DFT results

compound & space group & case & method & remark & result & measured \\
\hline
TiPt7 & I4/mmm & (100) surface, 5.8 Å film & PBEsol+DMFT & - & Sommerfeld coefficient γ 20.976 mJ/(mol K²) & - \\
tetragonal Ti3Se & I-4, No. 82 & (100) slab, 10.1 Å film & PBEsol+DMFT & - & Sommerfeld coefficient γ 13.604 mJ/(mol K²) & - \\
Sc3Te2S2 & C2/m & - & DFT-r2SCAN & - & vibrational entropy at 50 K 21.0 J/(mol K); vibrational entropy at 100 K 72.1 J/(mol K); vibrational entropy at 200 K 161.7 J/(mol K); vibrational entropy at 298 K 224.7 J/(mol K); vibrational entropy at 600 K 342.3 J/(mol K); vibrational entropy at 1000 K 430.5 J/(mol K) & - \\
melt-quenched amorphous Si45N27H28 (at.%, density 1.981 g/cm³) & - & - & r2SCAN+rVV10 & a learned potential made the glass & S_vib(300 K) 1.49 k_B per atom; zero-point energy 131 meV per atom & - \\
amorphous Al54Ba25Si16B5 oxide & - & - & r2SCAN+rVV10 & a learned potential made the glass & S_vib(300 K) 2.15 k_B per atom; zero-point energy 85.3 meV per atom & - \\
orthorhombic In3ZnY2 & Fmmm, No. 69 & - & DFT-r2SCAN & - & E_above_hull 43 meV per atom; atomization energy per atom 3.37 eV/atom; DOS(E_F) 0.43 per eV per atom; γ_bare 6.12 mJ/(mol K²); theoretical density 6.82 g cm⁻³ & - \\
monoclinic Ru3Ca2O8 & C2/m, No. 12 & - & DFT-r2SCAN & - & vibrational entropy at 50 K 13 J/(mol K); vibrational entropy at 100 K 53 J/(mol K); vibrational entropy at 200 K 150 J/(mol K); vibrational entropy at 298 K 239 J/(mol K); vibrational entropy at 600 K 434 J/(mol K); vibrational entropy at 1000 K 592 J/(mol K) & - \\
PtAg2Zn & P4/mmm & - & DFT-r2SCAN & - & E_above_hull 124 meV per atom; atomization energy per atom 3.41 eV/atom; DOS(E_F) 0.23 per eV per atom; γ_bare 2.16 mJ/(mol K²); theoretical density 12.61 g cm⁻³; ΔE_f with SOC -0.174 eV/atom & - \\
Eu3Pd2 & R-3 & - & DFT-r2SCAN & - & E_above_hull 0.0 meV per atom; atomization energy per atom 3.58 eV/atom; DOS(E_F) 0.76 per eV per atom; γ_bare 8.95 mJ/(mol K²); theoretical density 8.04 g cm⁻³ & - \\
CaSO4·2H2O gypsum & - & - & r2SCAN+rVV10 & - & vibrational entropy at 50 K 13 J/(mol K); vibrational entropy at 100 K 48 J/(mol K); vibrational entropy at 200 K 120 J/(mol K); vibrational entropy at 298 K 181 J/(mol K); vibrational entropy at 600 K 320 J/(mol K); vibrational entropy at 1000 K 443 J/(mol K) & standard entropy = 194.1 J/(mol K) for CaSO4(H2O)2 (selenite) \\
orthorhombic ordered Hg0.5Cd0.5Te & Pnma, No. 62 & - & r2SCAN+rVV10 & - & vibrational entropy at 50 K 30.6 J/(mol K); vibrational entropy at 100 K 56.2 J/(mol K); vibrational entropy at 200 K 87.8 J/(mol K); vibrational entropy at 298 K 107.2 J/(mol K); vibrational entropy at 600 K 141.6 J/(mol K); vibrational entropy at 1000 K 167.0 J/(mol K) & - \\
rhombohedral Pd2RhCa4 & R-3m, No. 166 & - & DFT-r2SCAN & - & E_above_hull 56 meV per atom; atomization energy per atom 3.64 eV/atom; DOS(E_F) 0.31 per eV per atom; γ_bare 5.18 mJ/(mol K²); theoretical density 4.68 g cm⁻³ & - \\
trigonal RhLaSbO6 & P312, No. 149 & - & DFT-r2SCAN & - & Cv (T = 50 K) 29.7 J/(mol K); Cv (T = 100 K) 71.1 J/(mol K); Cv (T = 200 K) 134.1 J/(mol K); Cv (T = 298 K) 170.1 J/(mol K); Cv (T = 600 K) 207.9 J/(mol K); Cv (T = 1000 K) 217.8 J/(mol K) & - \\
orthorhombic Ga2InLa8 & Immm, No. 71 & - & DFT-r2SCAN & - & E_above_hull 75 meV per atom; atomization energy per atom 3.93 eV/atom; DOS(E_F) 0.97 per eV per atom; γ_bare 25.1 mJ/(mol K²); theoretical density 6.59 g cm⁻³ & - \\
orthorhombic Al2Ir & Cmcm, No. 63 & - & DFT-r2SCAN & - & E_above_hull 0.0 meV per atom; atomization energy per atom 5.65 eV/atom; DOS(E_F) 0.17 per eV per atom; γ_bare 1.20 mJ/(mol K²); theoretical density 9.03 g cm⁻³; ΔE_f with SOC -0.869 eV/atom & - \\
monoclinic Ga2In3Au8 & C2/m, No. 12 & - & DFT-r2SCAN & - & E_above_hull 54 meV per atom; atomization energy per atom 3.24 eV/atom; DOS(E_F) 0.30 per eV per atom; γ_bare 9.2 mJ/(mol K²); theoretical density 13.17 g cm⁻³; ΔE_f with SOC -0.149 eV/atom & - \\